crystal  symmetry  theory  result
Ag$_{3}$NbTe$_{2}$Se$_{2}$  Cmm2, no. 35  r2SCAN+rVV10 and r2SCAN  Fröhlich coupling constant α for electrons 0.296; polaronic binding energy of a conduction electron 5.5 meV; polaronic electron mass 1.1 m0; hole Fröhlich coupling constant 0.202; polaronic binding energy of a hole 3.7 meV; h⁺ polaron eff. mass 0.50 m0
Rb$_{2}$In$_{2}$B$_{2}$P$_{4}$O$_{16}$(OH)$_{2}$  P-1, no. 2  r2SCAN  Fröhlich coupling constant α for electrons 2.73; polaronic binding energy of a conduction electron 177 meV; polaronic electron mass 1.1 m0; mean LO phonon frequency ω$_{LO}$ 62 meV
spinel Li$_{2}$ZnCl$_{4}$  -  r2SCAN  Fröhlich coupling constant α for electrons 2.56; polaronic binding energy of a conduction electron 110 meV; polaronic electron mass 0.72 m0; hole Fröhlich coupling constant 6.24; mean LO phonon frequency ω$_{LO}$ 41 meV
MgIn$_{2}$GeN$_{4}$  I-42m, no. 121  r2SCAN  Fröhlich coupling constant α for electrons 0.361; polaronic binding energy of a conduction electron 29 meV; polaronic electron mass 0.16 m0; hole Fröhlich coupling constant 0.902; polaronic binding energy of a hole 72 meV; mean LO phonon frequency ω$_{LO}$ 79 meV
CuGa$_{2}$AsS$_{2}$  I-4m2, no. 119  r2SCAN  Fröhlich coupling constant α for electrons 0.152; polaronic binding energy of a conduction electron 5.6 meV; polaronic electron mass 0.11 m0; hole Fröhlich coupling constant 0.341; polaronic binding energy of a hole 13 meV; h⁺ polaron eff. mass 0.59 m0
Li5ReO6  C2/m  r2SCAN  Fröhlich coupling constant α for electrons 3.43; polaronic binding energy of a conduction electron 290 meV; polaronic electron mass 3.9 m0; mean LO phonon frequency ω$_{LO}$ 81 meV
Ba3InSe4Br  I4/mcm  r2SCAN+rVV10 and r2SCAN  Fröhlich coupling constant α for electrons 2.52; polaronic binding energy of a conduction electron 44 meV; polaronic electron mass 0.74 m0; hole Fröhlich coupling constant 2.98; polaronic binding energy of a hole 53 meV; h⁺ polaron eff. mass 1.3 m0
Ca$_{2}$Pt$_{3}$O$_{8}$  R-3m, no. 166  r2SCAN  Fröhlich coupling constant α for electrons 1.56; polaronic binding energy of a conduction electron 99 meV; polaronic electron mass 2.0 m0; hole Fröhlich coupling constant 2.19; polaronic binding energy of a hole 140 meV; h⁺ polaron eff. mass 4.9 m0
SrCu$_{2}$O$_{4}$  I4$_{1}$/a, no. 88  r2SCAN  Fröhlich coupling constant α for electrons 1.82; polaronic binding energy of a conduction electron 77 meV; polaronic electron mass 8.1 m0; mean LO phonon frequency ω$_{LO}$ 41 meV
Li3RhH4  Cmcm  r2SCAN  Fröhlich coupling constant α for electrons 0.638; polaronic binding energy of a conduction electron 32 meV; polaronic electron mass 0.25 m0
LiNO2·H2O  No. 14  r2SCAN+rVV10 and r2SCAN  Fröhlich coupling constant α for electrons 9.35; hole Fröhlich coupling constant 9.39; mean LO phonon frequency ω$_{LO}$ 71 meV
Ca$_{4}$(CN$_{2}$)N$_{2}$  Pnma, no. 62  r2SCAN  Fröhlich coupling constant α for electrons 1.93; polaronic binding energy of a conduction electron 103 meV; polaronic electron mass 0.83 m0; mean LO phonon frequency ω$_{LO}$ 52 meV